First-principles data

With r2SCAN+rVV10, we obtain for Sb-121 Moessbauer spectrometry of Na3AlSb2 (space group No. 72) a Sb isomer shift relative to InSb of 0.88 mm/s, an e²qQ for Sb of 6.58 mm/s, a V_zz(Sb) of -15.0 ×10²¹ V/m² and a Sb quadrupolar asymmetry parameter η_Q of 0.05.
With DFT-r2SCAN, we obtain for the 121Sb Mössbauer spectrum of BaPt3GeSb (space group Cmcm) a Sb isomer shift relative to InSb of 1.32 mm/s, an e²qQ for Sb of -7.88 mm/s, a V_zz(Sb) of 18.0 ×10²¹ V/m² and a Sb quadrupolar asymmetry parameter η_Q of 0.48.
Calculations on the 121Sb Mössbauer spectrum of K2AgSbBr6 (space group P21/c) with r2SCAN+rVV10 yield a Sb isomer shift relative to InSb of -9.50 mm/s, an e²qQ for Sb of -0.51 mm/s, a V_zz(Sb) of 1.16 ×10²¹ V/m² and a Sb quadrupolar asymmetry parameter η_Q of 0.47.
With DFT-r2SCAN, we obtain for the 121Sb Mössbauer spectrum of NbRhSb (space group F-43m) a Sb isomer shift relative to InSb of 2.48 mm/s and an e²qQ for Sb of 0.00 mm/s.
Calculations on the 121Sb Mössbauer spectrum of TlSb4F13 (space group I-4) with DFT-r2SCAN yield a Sb isomer shift relative to InSb of -6.76 mm/s, an e²qQ for Sb of 16.22 mm/s, a V_zz(Sb) of -37.0 ×10²¹ V/m² and a Sb quadrupolar asymmetry parameter η_Q of 0.12.